| Formula | Symmetry | Method | Result |
|---|---|---|---|
| tetragonal Cr5Ge3 | I4/mcm, #140 | rVV10 | cell volume V 417.6 Å³; number of formula units Z 4 |
| orthorhombic ordered Sn0.25Ge0.25Si0.5O2 | Immm, #71 | PET-OMat-S (machine-learned potential) | cell volume V (24 atoms) 229.6 Å³ |
| Sc4ZnCuGa2 | P4/mmm | SevenNet-0 (machine-learned potential) | cell volume V 148.1 Å³; number of atoms in the cell 8; volume per atom 18.51 Å³ |
| In3BiTe2 | I4/mmm | AM05 | cell volume V 355.0 Å³; number of atoms in the cell 12 |
| trigonal U4Zr5C9 | P-3m1, #164 | r²SCAN | cell volume V 255.2 Å³; number of formula units Z 1 |
| rhombohedral Zr3Nb2N5 | R-3m, #166 | SevenNet-0 (machine-learned potential) | cell volume V (hexagonal axes) 354.1 Å³; number of atoms in the cell 30 |
| orthorhombic TaW | Cmmm, #65 | r2SCAN+rVV10 | cell volume V (4 atoms) 66.60 Å³; volume per atom 16.65 Å³ |
| Zr2PdH2 | I4/mmm | PBEsol | cell volume V 125.5 Å³; number of atoms in the cell 10 |